DFT results

## rhenium dioxide [#60]
DFT (r2SCAN) results
cell volume (Z = 4): 124.8 Å³
volume per atom: 10.40 Å³

## NaZnSH [#166]
hybrid DFT (HSE06) results
cell volume (hexagonal axes): 404.5 Å³
number of atoms in the cell: 24

## CaCoPt2Ga4 [R-3m]
DFT (PBEsol) results
cell volume (hexagonal axes, 24 atoms): 397.2 Å³
volume per atom: 16.55 Å³

## beta-Sn [I41/amd]
DFT (PBE) results
cell volume (4 atoms): 113.2 Å³

## WTaAl2 [#123]
DFT (PBEsol) results
cell volume (4 atoms): 62.90 Å³
volume per atom: 15.72 Å³

## BaB5O7N [#4]
r2SCANh results
cell volume (56 atoms): 465.9 Å³
volume per atom: 8.320 Å³

## Cu2Ga6AsP3Te4 [#42]
DFT (PBEsol) results
cell volume (64 atoms): 1512 Å³

## RbN [#189]
DFT (r2SCAN) results
cell volume: 283.0 Å³
number of atoms in the cell: 12
volume per atom: 23.58 Å³

## TiNbO4 [#51]
DFT (PBEsol) results
cell volume (12 atoms): 215.4 Å³

## Y4C3 [#220]
DFT (r2SCAN) results
cell volume (Z = 4): 489.2 Å³
volume per atom: 17.47 Å³

## MnFeCo4Ge2 [P4/mmm]
DFT (r2SCAN) results
cell volume (Z = 1): 92.16 Å³
volume per atom: 11.52 Å³

## NaMnInS3 [P63mc]
DFT (r2SCAN) results
cell volume: 253.6 Å³
number of atoms in the cell: 12

## chalcopyrite BeSiAs2
DFT (PBEsol) results
cell volume: 299.7 Å³
number of atoms in the cell: 16
volume per atom: 18.73 Å³

## SrZrRhAl [F-43m]
DFT (r2SCAN) results
cell volume: 315.6 Å³
number of atoms in the cell: 16

## BeCu2SnSe4 [I-4]
SevenNet-0 (machine-learned potential) results
cell volume (16 atoms): 352.8 Å³

## V2OF5 [P4cc]
r2SCAN+rVV10 results
cell volume: 211.7 Å³
number of formula units Z: 2

## ScPtCuGa [#216]
hybrid DFT (HSE06) results
cell volume: 248.9 Å³
number of formula units Z: 4

## Zr6BI12 [#148]
r2SCAN+rVV10 results
cell volume (hexagonal axes, 57 atoms): 1858 Å³

## Ga2AlB2As5 [Cm]
MACE-MPA-0 (machine-learned potential) results
cell volume: 388.5 Å³
number of formula units Z: 2

## NbAl [Cmmm]
WC results
cell volume (4 atoms): 65.95 Å³

## Ga2Al6P6BiSb [#8]
DFT (PBEsol) results
cell volume: 721.9 Å³
number of atoms in the cell: 32

## Rb2In2PbSn [#99]
DFT (PBEsol) results
cell volume (6 atoms): 213.5 Å³

## Ni2CuZn5 [#139]
hybrid DFT (HSE06) results
cell volume (16 atoms): 203.4 Å³

## MoRh [#123]
LAK results
cell volume (2 atoms): 30.25 Å³